Simulation summary

Q: What does r²SCAN shifted to the HSE06 gap give for Ca$_{8}$N$_{4}$Se [F$\bar{4}$3m, cubic]?
A: The refractive index extrapolated to infinite wavelength is 2.70, the high-frequency dielectric constant is 7.28, the real part of the complex refractive index at 589 nm is 1.21, the direct absorption onset at α = 1 μm⁻¹ is 1.29 eV, the computed absorption threshold measured from the band-gap energy is 0.00 eV and the direct absorption onset at α = 10 μm⁻¹ is 1.34 eV.

Q: What does r²SCAN+rVV10 give for Ge(110) [Fd$\bar{3}$m]/Ca$_{3}$SnO(110) [Pm$\bar{3}$m]?
A: The work of interfacial separation is 1.63 J/m^2, the minimum atom–atom distance between film and substrate is 2.57 Å and the potential step due to the interface dipole is 2.48 eV.